* inverse spinel SnZn2O4 (#74), Sn-on-Zn antisite defect (Sn_Zn), Wyckoff 4c, x = 0.25, y = 0.25, z = 0.25, in the chemical potential limit that most favors the defect: r²SCAN with HSE06 band edges (remark: further charges may be stable) formation energy with the Fermi level at midgap -1.40 eV
* YB3O6 (Ibam), interstitial Y, in the growth that favours it most: r²SCAN with HSE06 band edges formation energy with the Fermi level at midgap 6.23 eV